Q: What does DFT (r2SCAN) give for MgTe₂O₅ [Pbcn]?
A: The enthalpy of formation is -1.60 eV/atom.

Q: What does r²SCAN+U give for IrFe₂O₆ [P-31m]?
A: The volumetric mass density is 7.29 g/cm³, the formation energy with respect to competing phases is 72 meV/atom and the D(E_F) is 0.25 per eV per atom.

Q: What does r²SCAN+rVV10 give for C₁₃H₁₇BO₃ [P-1]?
A: The energy above the convex hull is 165 meV/atom, the atomisation energy per atom is 4.86 eV/atom and the volumetric mass density is 1.26 g/cm³.

Q: What does DFT (PBEsol) give for BaRh3Sn2 [P6/mmm] (-3% biaxial strain in the (11-20) plane)?
A: The computed bandgap energy is 0.00 eV.

Q: What does DFT (r2SCAN) give for Ta/Cd₂SeTe(001)?
A: The energy per unit interface area is 0.328 J/m2.

Task: estimate the DFT (r2SCAN) result for PbIn2S4 [Pnma].
Answer: F_vib including zero-point energy at 50 K 30 meV/atom, F_vib including zero-point energy at 100 K 25 meV/atom, F_vib including zero-point energy at 200 K 3 meV/atom, F_vib including zero-point energy at 298 K -30 meV/atom, F_vib including zero-point energy at 600 K -172 meV/atom and F_vib including zero-point energy at 1000 K -420 meV/atom

Q: What does DFT (r2SCAN) give for Li₄PTe [P-1]?
A: The DOS effective mass m_d* of the conduction band is 1.9 m_0, the effective density of states at the conduction band edge at 300 K is 6.4e+19 cm⁻³, the energy separation to the next conduction band is 0.27 eV, the hole eff. mass is 1.1 m_0, the valence-band density-of-states effective mass is 2.5 m_0 and the effective density of states at the valence band edge at 300 K is 1e+20 cm⁻³.

Task: estimate the DFT (r2SCAN) result for ordered HgS₀.₂₅Se₀.₂₅Te₀.₅ [I-42m] (+1.2% [110] uniaxial strain).
Answer: lowest optical-branch frequency at the BZ center (negative for an imaginary mode) 12.75 cm⁻¹

Q: What does r²SCAN+U give for Mn₆O₅F₇ [P1]?
A: The net spin moment is 1.39 Bohr magnetons per atom.

Task: estimate the DFT (PBEsol) result for Ni₅MnPtFe [P4/mmm].
Answer: density of states within about 0.2 eV of the Fermi energy 1.102 states/eV per atom, spin polarisation of the electronic states near the Fermi level -44.66 %, G_VRH 103.7 GPa, VRH Young's modulus 268.6 GPa, C11 305.9 GPa and C12 176.6 GPa

Task: estimate the DFT (r2SCAN) result for Li11Ga2Al7 [R-3m].
Answer: energy width of the hyperbolic regime 0.00 eV, C* (CIE L*C*h) 3, CIE L* 84, a* value -2, CIE b* -3 and smallest principal plasma frequency ħω_p 3.80 eV

Q: What does r²SCAN+U give for Cr₂Ga₃Y₃O₁₂ [Ia-3d] (T = 600 K)?
A: The cubic anharmonicity of the forces at classical thermal amplitudes as a percentage of the harmonic term is 20, the percent of heat-carrying phonon scattering due to four-phonon processes is 6 and the percentage of κ_lat carried by phonon coherences is 22.

Task: estimate the DFT (r2SCAN) result for USbS [P4/nmm].
Answer: V_zz(Sb) -36.9 ×10²¹ V/m², η of the EFG at Sb 0.00, magnitude of e²qQ/h at the Sb site 484 MHz, highest Sb NQR frequency 145 MHz, V_zz(S) -3.01 ×10²¹ V/m² and η of the EFG at S 0.00

Q: What does r²SCAN+rVV10 with HSE06 band edges give for I4/mcm Ta5Ge3(110) on Fd-3m C(110) (remark: this method failed a lab check: a barrier's change between two metals on one substrate)?
A: The Schottky barrier height for electrons is 4.31 eV and the Schottky barrier height for holes is 0.991 eV.

Task: estimate the r²SCAN + spin-orbit coupling result for holes in ullmannite-type IrSbSe [P2₁3].
Answer: S at carrier concentration 1e+18 cm⁻³ and T = 600 K 653 uV/K, S at carrier concentration 1e+19 cm⁻³ and T = 600 K 456 uV/K, S at carrier concentration 1e+20 cm⁻³ and T = 600 K 263 uV/K and S at carrier concentration 1e+21 cm⁻³ and T = 600 K 106 uV/K

Task: estimate the DFT (r2SCAN) result for Cu₂Mg₄La [Cmmm].
Answer: magnitude of e²qQ/h at the Cu site 13.1 MHz and highest Cu NQR frequency 6.54 MHz

Q: What does DFT (r2SCAN) give for a (11-20)-oriented surface of AlZnAsSe [R3m] (remark: on (11−20), next to Al and As)?
A: The kinetic barrier to dissociation of surface-bound H₂ with the r2SCAN meta-GGA is 0.84 eV, the r²SCAN barrier height E_b for dissociative chemisorption of gaseous H₂ is 0.783 eV, the dissociative chemisorption energy of H₂ with fragments on neighbouring sites at the r²SCAN level is -0.35 eV and the E_TS for H₂ dissociation in r2SCAN is 0.78 eV.

Q: What does DFT (r2SCAN) give for Ir₂Nb₂La [I4/mmm]?
A: The mean atoms-in-molecules (AIM) charge on La is 1.50 e, the mean atoms-in-molecules (AIM) charge on Nb is 1.13 e and the mean atoms-in-molecules (AIM) charge on Ir is -1.88 e.

Q: What does PBEsol on HSE06 bands + spin-orbit coupling give for electrons in CuPN2 [I-42d]?
A: The drift mobility along the a axis at 300 K is 740 cm²/(V s) and the μ_drift (∥ c, 300 K) is 620 cm²/(V s).

Q: What does r²SCAN+rVV10 give for In3PaBr7 [Cm]?
A: The volume per atom is 34.8 Å³/atom.

Q: What does r²SCAN+U give for W(PO4)F [C2/c]?
A: The elastic modulus c46 is 7.3 GPa.

Task: estimate the DFT (r2SCAN) result for Pr₃AsS₅Cl₂ [Cc] (remark: 4f levels left out).
Answer: energy above the convex hull 0.0 meV/atom and volumetric mass density 4.46 g/cm³

Q: What does r²SCAN+rVV10 give for AlAu₂AgTe₄ [I-42m]?
A: The maximum ρλ over the transport axes is 28.2 ×10⁻¹⁶ Ω m².

Task: estimate the DFT (r2SCAN) result for Ir₃Zr₅ [P6₃/mcm].
Answer: energy below which phonons contribute half of the electrical resistivity at 77 K 11 meV

Q: What does r²SCAN+rVV10 give for GaAgSi₂P₄ [Pc]?
A: The volume per atom is 19.4 Å³/atom.

Task: estimate the r²SCAN + spin-orbit coupling result for conduction-band electrons in Ca₂SrN₂ [P-3m1].
Answer: S at carrier concentration 1e+18 cm⁻³ and T = 300 K -405 uV/K, S at carrier concentration 1e+19 cm⁻³ and T = 300 K -242 uV/K, S at carrier concentration 1e+20 cm⁻³ and T = 300 K -166 uV/K and S at carrier concentration 1e+21 cm⁻³ and T = 300 K -88 uV/K

Task: estimate the DFT (r2SCAN) result for SnHgCu₂S₃Se [Cm].
Answer: lattice constant a 7.996 Å, b 8.003 Å and lattice parameter c 6.807 Å

Task: estimate the DFT (r2SCAN) result for o-MgB₁₂C₂.
Answer: B_0 234 GPa

Task: estimate the r²SCAN+rVV10 result for cubic HfO₂(111) grown on hexagonal ZnO(10-10).
Answer: work per unit area to separate the interface into two free surfaces 1.49 J/m2, smallest cross-interface atomic separation 1.96 Å and dipole-induced potential shift at the interface 0.548 eV

Q: What does DFT (r2SCAN) give for Ni5GaSi [P4/mmm]?
A: The elastic modulus c11 is 272 GPa, the elastic modulus c12 is 138 GPa, the elastic modulus c13 is 179 GPa, the elastic modulus c33 is 232 GPa, the elastic modulus c44 is 115 GPa and the elastic modulus c66 is 91.8 GPa.

Task: estimate the GFN1-xTB (tight binding) result for In3Al2P4As [R3m].
Answer: C44 21.37 GPa, isotropic Poisson ratio (VRH) 0.332, hardness (Vickers, empirical estimate) 3.818 GPa, v_L (polycrystal) 4.977 km s⁻¹, S-wave velocity of the polycrystalline material 2.496 km s⁻¹ and θ_D from the mean sound velocity 287.2 K

Task: estimate the AFQMC on cohesion (against r²SCAN) result for β-zinc diphosphate.
Answer: auxiliary-field quantum Monte Carlo correction to the cohesive energy -0.02 eV/atom